{"compound": "Ge0.33Te0.61Se0.06 glass", "method": "r2SCAN+rVV10", "remark": "a learned potential made the glass", "vibrational entropy at 300 K [k_B per atom]": 5.60, "ZPE [meV per atom]": 20.8}